Calculated properties

With r²SCAN+U, we obtain for FeV2O6 [P42nm] a computed Eg of 0.95 eV.

Calculations on ZnY2Si3 [Imm2] with DFT (r2SCAN) yield a mean Bader atomic volume of yttrium of 15.9 Å³, a mean Bader atomic volume of zinc of 18.7 Å³ and a mean Bader atomic volume of silicon of 21.4 Å³.

Calculations on InAlNa4I6 [C2/m] with DFT (PBEsol) (remark: doubtful: it relaxed to a cell whose proportions differ from the given one's by over 8%) yield an average ε∞ of 5.294 and a mean long-wavelength refractive index of 2.301.

With r²SCAN+rVV10, we obtain for thorium nitride iodide (ThNI) [P4/nmm] a mean Bader effective charge QB of Th of 2.41 e, a mean Bader effective charge QB of N of -1.72 e and a mean Bader effective charge QB of I of -0.69 e.

Calculations on the As(S) defect (next to 3 Nb) in MoNbS2Se2 [Imm2] (1 in 8) with vdW-DF yield a DOS near EF (about ±0.4 eV) of 0.409 states/eV per atom.

With hybrid DFT (HSE06), we obtain for V3HfO8 [Pc] (temperature: 300) (remark: without scattering by spins) a lattice contribution to the thermal conductivity at 300 K, maximum over all directions (Boltzmann transport, HSE06) of 4.39 W/(m·K), an isotopically pure mean κL at 300 K (HSE06, BTE) of 3.69 W/(m·K), a lattice thermal conductivity along the a axis at 300 K from the Boltzmann transport equation with HSE06 of 3.54 W/(m·K), a b-axis lattice thermal conductivity at 300 K (HSE06, phonon BTE) of 3.15 W/(m·K) and a κL,c (300 K, BTE, HSE06) of 4.38 W/(m·K).

Calculations on CdTl2Br8 [C2/m] with r²SCAN+rVV10 yield an E(VB) − E(VB−1) of 0.01 eV.

Calculations on AuHgTlS2 [P2/c] with r²SCAN+rVV10 yield an enthalpy of formation of -0.22 eV/atom.